Simulation summary

Within r2SCAN+rVV10, monoclinic thallium indium uranium bromide (TlIn2UBr8) (P2/m) is found to have a magnetisation of 0.049 T and a spin polarisation at Fermi level of -23 %.
Within SG4, orthorhombic Mg3HgSSe3 (Amm2) is found to have a transverse speed of sound in a polycrystal of 1.828 km/s and an elastic Debye temperature of 207.6 K.